Calculated properties

DFT (r2SCAN) predicts that silver in iridium at 850 K has a GB segregation free energy of -0.625 eV, a segregation energy at the most favourable site of -1.073 eV and a solute misfit volume of 2.342 Å^3.